| crystal | space group | method | energy of formation [eV/atom] |
|---|---|---|---|
| NaZnAs | P4/nmm | PBEsol | -0.4 |
| Cs2Ca2O3 | P2_1/c | r²SCAN+rVV10 | -2.3 |